DFT results

We ran HSE06 hybrid DFT on a pair made of a Si atom occupying an Y lattice site and an Al atom occupying an Y lattice site in C-type yttrium(III) oxide (remark: some electrons of Al_Y–Si_Y(-2) may be the host's own) and found that its μ_spin(q = -2) is 1 μ_B.
When interstitial O in Ba2OSe (Pmn21, No. 31) is calculated with r2SCAN+rVV10 with HSE06 band edges (remark: further charges may be stable), the E_rel (e⁻ capture at q = -1) is 1.32 eV.